Computed values

MgGaAlSe$_{3}$Te [No. 1] / HSE06 / volume of the unit cell (Z = 1) 190.8 Å³
NbN [Fm-3m] / PBE / volume of the unit cell (Z = 4) 88.27 Å³
disodium tellurite (Na$_{2}$TeO$_{3}$) [No. 9] / r²SCANh / volume of the unit cell 355.2 Å³ / number of atoms in the cell 24
Li3SbS4 [I-42m] / MACE-MPA-0 (machine-learned potential) / volume of the unit cell 354.9 Å³ / number of formula units Z 2